First-principles data

1. C14H18ClN3O4 (P-1, triclinic): r2SCAN+rVV10 electrons per atom (filled shells, C 2p) 2.7, band centre from the valence band top (filled shells, C 2p) -4.99 eV, electrons per atom (filled shells, H 1s) 0.6, band centre from the valence band top (filled shells, H 1s) -6.07 eV, electrons per atom (filled shells, O 2p) 4.8, band centre from the valence band top (filled shells, O 2p) -3.97 eV
2. AgBi2SbS5 (Cmc21, orthorhombic): r2SCAN+rVV10 electrons per atom (filled shells, Ag 4d) 9.8, band centre from the valence band top (filled shells, Ag 4d) -3.39 eV, electrons per atom (filled shells, Bi 6s) 1.9, band centre from the valence band top (filled shells, Bi 6s) -10.67 eV, electrons per atom (filled shells, Bi 6p) 2.2, electrons per atom (filled shells, Sb 5s) 1.9
3. Ba2Ca3InAl5 (P-6m2, hexagonal): r²SCAN electrons per atom (filled shells, Al 3p) 2.6, band centre from the Fermi level (filled shells, Al 3p) -2.49 eV
4. KFe2As2 (I4/mmm, tetragonal): r²SCAN electrons per atom (filled shells, K 3p) 6.0, band centre from the valence band top (filled shells, K 3p) -14.61 eV, electrons per atom (filled shells, Fe 3d) 6.6, band centre from the valence band top (filled shells, Fe 3d) -3.09 eV, electrons per atom (filled shells, As 4s) 1.7, band centre from the valence band top (filled shells, As 4s) -10.98 eV
5. C18H20N4O6 (P-1): r2SCAN+rVV10 electrons per atom (filled shells, C 2p) 2.6, band centre from the valence band top (filled shells, C 2p) -4.88 eV, electrons per atom (filled shells, H 1s) 0.6, band centre from the valence band top (filled shells, H 1s) -5.63 eV, electrons per atom (filled shells, O 2p) 4.6, band centre from the valence band top (filled shells, O 2p) -3.50 eV
6. AgMgGaSe3 (Cm, monoclinic): r2SCAN+rVV10 electrons per atom (filled shells, Ag 4d) 9.9, band centre from the valence band top (filled shells, Ag 4d) -3.36 eV, electrons per atom (filled shells, Ga 4s) 1.0, band centre from the valence band top (filled shells, Ga 4s) -7.88 eV, electrons per atom (filled shells, Ga 4p) 1.7, electrons per atom (filled shells, Se 4p) 4.9
7. AuSiTe (Pnma, orthorhombic): r2SCAN+rVV10 electrons per atom (filled shells, Au 5d) 9.6, band centre from the Fermi level (filled shells, Au 5d) -4.52 eV, electrons per atom (filled shells, Si 3p) 2.7, band centre from the Fermi level (filled shells, Si 3p) -3.96 eV, electrons per atom (filled shells, Te 5s) 1.8, band centre from the Fermi level (filled shells, Te 5s) -11.19 eV
8. LaAg7Ga5 (Imm2, orthorhombic): r²SCAN electrons per atom (filled shells, La 5d) 2.4, band centre from the Fermi level (filled shells, La 5d) -2.38 eV, electrons per atom (filled shells, La 4f) 0.1, band centre from the Fermi level (filled shells, La 4f) -2.21 eV, electrons per atom (filled shells, Ag 4d) 9.8, band centre from the Fermi level (filled shells, Ag 4d) -5.28 eV
9. RaSn5Br12 (C2/m, monoclinic): r2SCAN+rVV10 electrons per atom (filled shells, Sn 5s) 2.0, band centre from the valence band top (filled shells, Sn 5s) -5.02 eV, electrons per atom (filled shells, Sn 5p) 1.4, electrons per atom (filled shells, Br 4p) 5.4, band centre from the valence band top (filled shells, Br 4p) -2.32 eV
10. Y2Ir4GaSn3 (P-4m2, tetragonal): r²SCAN electrons per atom (filled shells, Ga 4p) 2.2, band centre from the Fermi level (filled shells, Ga 4p) -3.67 eV, electrons per atom (filled shells, Sn 5s) 1.3, band centre from the Fermi level (filled shells, Sn 5s) -8.40 eV, electrons per atom (filled shells, Sn 5p) 2.7, band centre from the Fermi level (filled shells, Sn 5p) -3.77 eV
11. Ba2CuMoO6 (I4/mmm, tetragonal): r2SCAN+U electrons per atom (filled shells, O 2p) 5.1, band centre from the valence band top (filled shells, O 2p) -2.14 eV
12. K2ZnPt2O6 (C2/m, monoclinic): r²SCAN electrons per atom (filled shells, K 3p) 5.9, band centre from the valence band top (filled shells, K 3p) -12.87 eV, electrons per atom (filled shells, Zn 3d) 9.9, band centre from the valence band top (filled shells, Zn 3d) -4.38 eV, electrons per atom (filled shells, Pt 5d) 7.7, band centre from the valence band top (filled shells, Pt 5d) -3.30 eV